Simulation summary

DFT-PBEsol predicts that monoclinic MgHg2TeSSe (space group P21, no. 4) has a cell volume (12 atoms) of 341.6 Å³.
r2SCAN+rVV10 predicts that tetragonal Y6Ru2N3 (space group P4/mmm, no. 123) has a cell volume V (11 atoms) of 195.2 Å³ and a volume per atom of 17.75 Å³.
DFT-r2SCAN gives rhombohedral BaIrNiAu (space group R3m, no. 160) a unit cell volume (hexagonal axes) of 276.5 Å³ and a number of atoms in the cell of 12.
r2SCAN+U predicts that tetragonal FeZrTaO6 (space group P42nm, no. 102) has a unit-cell volume (18 atoms) of 211.0 Å³ and a volume per atom of 11.72 Å³.
DFT-PBE gives orthorhombic Ag (space group Cmcm, no. 63) a cell volume of 71.48 Å³ and a number of atoms in the cell of 4.
DFT-r2SCAN gives orthorhombic Pt3Ni3Cd2 (space group Pmmm, no. 47) a unit cell volume (8 atoms) of 116.1 Å³.
r2SCAN+D3(BJ) gives orthorhombic LaI3 (space group Cmcm, no. 63) a unit cell volume (16 atoms) of 631.1 Å³.
SevenNet-l3i5 (machine-learned potential) predicts that orthorhombic C3Si (space group Pmma, no. 51) (remark: doubtful: it relaxed to a cell whose proportions differ from the given one's by over 8%) has a cell volume of 64.09 Å³ and a number of atoms in the cell of 8.